Calculated properties

| formula | space group | system | theory | result |
|---|---|---|---|---|
| TiTaNbAl9 | Fmm2, #42 | - | GGA-PBEsol | lowest optical phonon at the zone centre (negative if imaginary) 112.5 cm⁻¹; electron-phonon coupling constant λ 0.138; electrons' mean free path at 300 K 15.54 nm |
| Sc2SiGe | Amm2, #38 | shear strain of +2.25% between the [010] and [001] directions | GGA-PBEsol | lowest optical phonon at the zone centre (negative if imaginary) 149.3 cm⁻¹ |